Crystal, Space group, Functional, Result
TiTaGeSi3, C222, PBEsol, volume of the unit cell 346.3 Å³; number of atoms in the cell 24
cubic CrIr3, "Pm-3m, No. 221", MS2, cell volume (Z = 1) 53.90 Å³
tetragonal CaHfNbIr2, "I-4m2, No. 119", r2SCAN-L, unit cell volume 213.9 Å³; number of formula units Z 2
trigonal ordered Ge0.125Si0.875C, "P3m1, No. 156", PET-OMAD-S+D3(BJ) (machine-learned potential), cell volume V (16 atoms) 165.6 Å³; volume per atom 10.35 Å³
cubic Cs3TlI4, "Im-3m, No. 229", r2SCAN+rVV10, unit cell volume 709.1 Å³; number of formula units Z 2
NiAgRu6, P2/m, MACE-MPA-0 (machine-learned potential), unit-cell volume (Z = 1) 112.3 Å³
1T-tantalum carbosulfide, "P-3m1, No. 164", vdW-DF-cx, unit cell volume 78.75 Å³; number of atoms in the cell 5; volume per atom 15.75 Å³
ThSiTe, I4/mmm, r²SCAN, cell volume 322.9 Å³; number of formula units Z 4; volume per atom 26.91 Å³
monoclinic Y6Si2CI6, "C2/m, No. 12", rev-vdW-DF2, cell volume V 904.3 Å³; number of formula units Z 2
monoclinic Cu4Rh5O10, "C2/m, No. 12", r²SCAN, unit cell volume (38 atoms) 466.3 Å³
cubic BaCa2Mg, "Fm-3m, No. 225", SCAN, unit cell volume 614.6 Å³; number of formula units Z 4
monoclinic ordered NaGaSe0.5Te1.5, "C2, No. 5", PET-OMat-S (machine-learned potential), cell volume (16 atoms) 530.7 Å³